Simulation summary

| formula | symmetry | case | functional | remark | result |
|---|---|---|---|---|---|
| anhydrite (CaSO4) | Cmcm | - | DD-r2SCANH | - | DD-r2SCANH minimum direct gap minus fundamental gap 0.53 eV |
| C30H28Cl2N4O2Pt | No. 2 | - | r2SCAN+rVV10 | - | nearest-neighbour H–C distance 1.08 Å; nearest-neighbour N–C distance 1.29 Å; nearest-neighbour C–O distance 1.35 Å; minimum C–C interatomic distance 1.39 Å; nearest-neighbour N–Pt distance 2.00 Å; nearest-neighbour Pt–Cl distance 2.31 Å |
| PbZnCoF6 | P-31c | - | r2SCAN+U | - | E_form -2.50 eV/atom |
| Na2SiO3 | Cmc21 | - | DD-r2SCANH | - | DD-r2SCANH minimum direct gap minus fundamental gap 0.31 eV |
| NiSi2(111)/Si(111) interface (type A) with interstitial H | - | 1.95 x 10^14 cm^-2 | r2SCAN meta-GGA | another sort of site lies lower; an idealized interface; this method failed its lab check | interstitial site energy in the bulk-like region of Si, referenced to the main interfacial site 1.35 eV; energy difference, interfacial interstitial minus principal interface site 0.00 eV; interstitial site energy in the bulk-like region of NiSi2, referenced to the main interfacial site 1.45 eV; ΔE (substituting for Si in bulk NiSi2, relative to the main interface site) 0.62 eV |
| AlSiP | No. 160 | - | r2SCAN meta-GGA | - | mean net atomic charge of Al from Bader analysis 2.15 e; mean net atomic charge of Si from Bader analysis -0.02 e; mean net atomic charge of P from Bader analysis -2.12 e |
| TlBa2LaF8 | I-4m2 | - | r2SCAN meta-GGA | - | energy above the convex hull 32 meV per atom; energy of cohesion 5.31 eV/atom; mass density 5.59 g/cm³; formation energy E_f calculated with spin–orbit coupling (SOC) -3.870 eV/atom |
| U2Rh2Sn | No. 127 | - | r2SCAN meta-GGA | - | mean Bader basin volume V_Bader of U 20.4 Å3; mean Bader basin volume V_Bader of Rh 20.3 Å3; mean Bader basin volume V_Bader of Sn 24.0 Å3 |